A Ga vacancy defect (VGa) in GaAl3N4 (gallium aluminum nitride) (Pmn2_1, no. 31) (at the allowed chemical potentials that minimize its formation energy) was studied in r2SCAN with HSE06 band edges, where its formation energy with Fermi level at valence band top (charge +3) equals 5.67 eV, its formation energy with Fermi level at valence band top (charge -2) equals 11.53 eV and its formation energy with Fermi level at valence band top (charge -3) equals 14.73 eV. Ba on K's site in K3NaTh2O6 (C2/c) (site 8f at 0.23 0.08 0.5, in the growth that favours it most) was studied in r2SCAN with HSE06 band edges (remark: further charges may be stable), where its formation energy with Fermi level at valence band top (charge +1) equals -3.04 eV and its formation energy with Fermi level at valence band top (charge -1) equals 7.31 eV.